First-principles data

We ran DFT (PBEsol) on MgO4Zn3 (Pm, #6) and found that its enthalpy of formation is -1.77 eV per atom.
We ran r2SCAN meta-GGA on GeKLi3S4 (P-1, #2) and found that its enthalpy of formation is -1.24 eV per atom.
We ran r2SCAN meta-GGA on CaInZn (P63/mmc, #194) and found that its enthalpy of formation is -0.45 eV per atom.
We ran HSE06 hybrid DFT on HfN4TiZr2 (P-6m2, #187) (remark: doubtful: it includes the strain energy of another functional's geometry) and found that its enthalpy of formation is -1.73 eV per atom.